Computed values

crystal	space group	theory	layer ionisation energy [eV]	layer electron affinity [eV]	layer thickness between outermost nuclei [Å]	layer strain when freed [%]	layer spacing in the crystal [Å]	shortest contact between layers [Å]
BaSn3I8	R-3m, No. 166	r2SCAN+rVV10	6.25	3.76	3.74	-0.3	7.01	4.16